First-principles data

Within r²SCAN, CaMg2Ga2 (space group C2/m) is found to have a ρ × λ (worst axis) of 17.4 ×10⁻¹⁶ Ω m².
Within r2SCAN+U, Mn2OF3 (space group Amm2) is found to have a ρ × λ (worst axis) of 330 ×10⁻¹⁶ Ω m² and a degree of spin polarization of the current of 100 %.
Within r²SCAN, Y2Zn2Te (space group P-6m2) is found to have a ρ × λ (worst axis) of 41.0 ×10⁻¹⁶ Ω m².
Within r²SCAN, Ca2AgZn7 (space group P-4m2, tetragonal) is found to have a ρ × λ (worst axis) of 14.2 ×10⁻¹⁶ Ω m².
Sc2Pt9Zn (space group P4/mmm, tetragonal) was studied in r²SCAN, where its ρ × λ (worst axis) equals 15.8 ×10⁻¹⁶ Ω m².
Within r²SCAN, ZnSn4 (space group I4/mmm) is found to have a ρ × λ (worst axis) of 9.16 ×10⁻¹⁶ Ω m².
Within r²SCAN, TiAuAl (space group P63/mmc) is found to have a ρ × λ (worst axis) of 30.7 ×10⁻¹⁶ Ω m².
Within r2SCAN+U, MgFeIrO6 (space group P-31c, trigonal) is found to have a ρ × λ (worst axis) of 44.5 ×10⁻¹⁶ Ω m² and a degree of spin polarization of the current of -82 %.
Cu3CrTe3S (space group R3m, rhombohedral) was studied in r²SCAN, where its ρ × λ (worst axis) equals 57.3 ×10⁻¹⁶ Ω m².
AgZn3Al3 (space group P6_3/m, hexagonal) was studied in r²SCAN, where its ρ × λ (worst axis) equals 10.7 ×10⁻¹⁶ Ω m².